DFT results

Calculations on N2 Sc1 Zr1 in P4/mmm, #123 (-0.5% [110] uniaxial strain) with PET-OMAD-S (machine-learned potential) yield a frequency of the lowest Γ-point optical mode (negative values denote imaginary frequencies) of 246.9 cm-1. With r2SCAN meta-GGA, we obtain for Cd1 O4 Sc2 in R3m, #160 a frequency of the lowest Γ-point optical mode (negative values denote imaginary frequencies) of 64.56 cm-1, a mean high-frequency relative permittivity of 4.323, a zero-frequency electronic refractive index (directional average) of 2.079 and an extraordinary minus ordinary refractive index of 0.011.